First-principles data

Ba₄PbBi₂SnO₁₂ in R3 was studied in r2SCAN, where its polarization contrast in reflectance at 555 nm equals 2 points.